Cs₃NbO₄ [Imm2, No. 44]
functional: r2SCAN
lowest optical phonon frequency at Γ (imaginary shown as negative): -40.86 1/cm

Pt₃Al [Fm3̄m, No. 225]
functional: optPBE-vdW
lowest optical phonon frequency at Γ (imaginary shown as negative): 68.65 1/cm

TiIrRhPt [Pmmm, No. 47], [100] axis strained uniaxially by -3%
functional: r2SCAN
lowest optical phonon frequency at Γ (imaginary shown as negative): 118.2 1/cm

AlAsSiS [P3m1, No. 156]
functional: rev-vdW-DF2
lowest optical phonon frequency at Γ (imaginary shown as negative): 79.53 1/cm
absorption edge at α = 10 μm⁻¹: 2.413 eV
reflectivity at 589 nm: 32.52 %
refractive index n (λ = 589 nm): 3.639
imaginary part of the refractive index at 589 nm: 0.226
refractive index n (λ = 193 nm): 1.571

VGe₂ [Fddd, No. 70]
functional: PET-OMAD-S (machine-learned potential)
lowest optical phonon frequency at Γ (imaginary shown as negative): 111.0 1/cm

B2 CoGa [Pm3̄m, No. 221], applied [001]–[110] shear of +4.5%
functional: SevenNet-l3i5 (machine-learned potential)
lowest optical phonon frequency at Γ (imaginary shown as negative): 209.8 1/cm

PdSn₂ [Pnnm, No. 58]
functional: PET-MAD-S 1.6 (machine-learned potential)
lowest optical phonon frequency at Γ (imaginary shown as negative): 43.75 1/cm

GaAl₂N₃ [P4/nmm, No. 129], biaxial ε∥ = +1.2%, (110) plane
functional: PBEsol
lowest optical phonon frequency at Γ (imaginary shown as negative): 138.8 1/cm
lattice thermal conductivity (κxx + κyy + κzz)/3 at room temperature: 15.99 W/(m K)
300 K lattice thermal conductivity (LTC) transverse to the c axis: 18.26 W/(m K)
c-axis κ_lat at room temperature: 11.44 W/(m K)
average lattice thermal conductivity of the isotopically pure crystal at room temperature: 16.05 W/(m K)

Mo₅NbRh₂ [P4̄m2, No. 115]
functional: PET-OMAD-S (machine-learned potential)
lowest optical phonon frequency at Γ (imaginary shown as negative): 99.46 1/cm

BaTiAs₂O₈ [C2/m, No. 12]
functional: PBEsol
lowest optical phonon frequency at Γ (imaginary shown as negative): 35.02 1/cm

LiYAuIn [F4̄3m, No. 216], at the lattice parameters of LiYAuAl
functional: PBEsol
lowest optical phonon frequency at Γ (imaginary shown as negative): 134.6 1/cm
Δn (ne − no): 0.000

LaPd₄Al₃ [R3̄m, No. 166]
functional: HSE06
lowest optical phonon frequency at Γ (imaginary shown as negative): 76.19 1/cm